DFT results

GGA-PBE gives SnPbGe₂ (space group R3m, #160) a unit cell volume (hexagonal axes) of 380.8 Å³ and a number of atoms in the cell of 12.
r²SCAN+rVV10 predicts that C₄H₅BK₂O₇ (space group P2₁2₁2₁, #19) has a unit-cell volume of 849.7 Å³, a number of formula units Z of 4 and a volume per atom of 11.18 Å³.
r²SCAN gives In₃Cu₅O₄ (space group C2/m, #12) a conventional cell volume of 384.9 Å³ and a number of atoms in the cell of 24.
r²SCAN gives MgAuIn (space group P6̄2m, #189) a conventional cell volume (9 atoms) of 181.3 Å³.
r²SCAN predicts that MgZnSn2As4 (space group I-4) has a cell volume V (16 atoms) of 423.2 Å³ and a volume per atom of 26.45 Å³.
r²SCAN+rVV10 gives PtV₂Te₆ (space group C2/m, #12) a conventional cell volume (Z = 2) of 459.9 Å³.
r²SCAN predicts that Ni5Sn (space group Cmmm) has a unit cell volume (12 atoms) of 142.9 Å³.
r²SCAN gives Cs₁₂LiAg₅BiTa₅Te₂₄ (space group F222, #22) a volume of the unit cell (192 atoms) of 8141 Å³ and a volume per atom of 42.40 Å³.
DFT-LDA predicts that Al₃NP₂ (space group P3m1, #156) has a cell volume V (6 atoms) of 98.84 Å³ and a volume per atom of 16.47 Å³.
r²SCAN+rVV10 predicts that Rb₂PmBiS₄ (space group P2/m, #10) has a volume of the conventional unit cell (8 atoms) of 227.7 Å³ and a volume per atom of 28.46 Å³.
DFT-LDA gives RbInSe (space group Cmcm, #63) a unit cell volume (12 atoms) of 380.0 Å³.
r²SCAN+D3(BJ)-ATM gives La₂Pd₂PBiO₂ (space group P4mm, #99) a cell volume of 156.2 Å³ and a number of formula units Z of 1.